First-principles data

We ran r2SCAN meta-GGA on BaMgSi [Pnma] (T/K = 600) and found that its median MFP of heat-carrying phonons is 14 nm, its median group speed of heat-conducting phonon modes is 2.3 km/s and its median phonon scattering time for heat-carrying modes is 5.3 ps.

When Cu3Au-type Pt₃V (T/K = 600) is calculated with r2SCAN meta-GGA, the median MFP of heat-carrying phonons is 5.6 nm, the median group speed of heat-conducting phonon modes is 2.0 km/s and the median phonon scattering time for heat-carrying modes is 3.1 ps.

When CaO₄Y₂ [Fd3̄m] (T/K = 600) is calculated with r2SCAN meta-GGA, the median MFP of heat-carrying phonons is 55 nm, the median group speed of heat-conducting phonon modes is 3.5 km/s and the median phonon scattering time for heat-carrying modes is 15 ps.

We ran r2SCAN meta-GGA on Bi₂ClO₄Pr [P4/mmm] (T/K = 300) and found that its median MFP of heat-carrying phonons is 23 nm, its median group speed of heat-conducting phonon modes is 2.2 km/s and its median phonon scattering time for heat-carrying modes is 11 ps.

When cubic perovskite BaNbO₃ [Pm3̄m] (T/K = 300) is calculated with r2SCAN meta-GGA, the median MFP of heat-carrying phonons is 27 nm, the median group speed of heat-conducting phonon modes is 3.2 km/s and the median phonon scattering time for heat-carrying modes is 10 ps.

We ran r²SCAN+rVV10 on NiAs-type ScTe [P63/mmc] (at 300 K) and found that its median MFP of heat-carrying phonons is 41 nm, its median group speed of heat-conducting phonon modes is 2.5 km/s and its median phonon scattering time for heat-carrying modes is 15 ps.

When ordered Mg₀.₅Zn₀.₅O [P3m1] (T/K = 300) is calculated with r2SCAN meta-GGA, the median MFP of heat-carrying phonons is 12 nm, the median group speed of heat-conducting phonon modes is 3.3 km/s and the median phonon scattering time for heat-carrying modes is 3.5 ps.

We ran r²SCAN+rVV10 on Ba₂FHI₂ [P4̄m2] (T/K = 300) and found that its median MFP of heat-carrying phonons is 13 nm, its median group speed of heat-conducting phonon modes is 1.5 km/s and its median phonon scattering time for heat-carrying modes is 8.4 ps.

We ran r²SCAN+U on Cu₂GeNiO₄ [P2/m] (T/K = 600) and found that its median MFP of heat-carrying phonons is 43 nm, its median group speed of heat-conducting phonon modes is 3.7 km/s and its median phonon scattering time for heat-carrying modes is 13 ps.

When AlCaO₆ScSi [C2] (T/K = 300) is calculated with r2SCAN meta-GGA, the median MFP of heat-carrying phonons is 30 nm, the median group speed of heat-conducting phonon modes is 3.9 km/s and the median phonon scattering time for heat-carrying modes is 6.1 ps.

When GeNaNd₃S₇ [P6₃] (T/K = 300) is calculated with r2SCAN meta-GGA, the median MFP of heat-carrying phonons is 43 nm, the median group speed of heat-conducting phonon modes is 2.6 km/s and the median phonon scattering time for heat-carrying modes is 14 ps.

When AgAsCaO₄ [Cmcm] (T/K = 300) is calculated with r2SCAN meta-GGA, the median MFP of heat-carrying phonons is 6.6 nm, the median group speed of heat-conducting phonon modes is 2.3 km/s and the median phonon scattering time for heat-carrying modes is 2.8 ps.

We ran r²SCAN+rVV10 on ordered Y₂Te₀.₅Se₂.₅ [C2/m] (T/K = 600) and found that its median MFP of heat-carrying phonons is 9.0 nm, its median group speed of heat-conducting phonon modes is 1.8 km/s and its median phonon scattering time for heat-carrying modes is 5.3 ps.

When Co₇Nb₆ μ phase (T/K = 300) is calculated with r2SCAN meta-GGA, the median MFP of heat-carrying phonons is 32 nm, the median group speed of heat-conducting phonon modes is 2.5 km/s and the median phonon scattering time for heat-carrying modes is 12 ps.

When Se₃Sn₂ [Cc] (T/K = 300) is calculated with r²SCAN+rVV10, the median MFP of heat-carrying phonons is 6.7 nm, the median group speed of heat-conducting phonon modes is 1.3 km/s and the median phonon scattering time for heat-carrying modes is 4.8 ps.

When CaO₆V₂ [C2/m] (T/K = 300) is calculated with r2SCAN meta-GGA, the median MFP of heat-carrying phonons is 4.0 nm, the median group speed of heat-conducting phonon modes is 3.2 km/s and the median phonon scattering time for heat-carrying modes is 1.4 ps.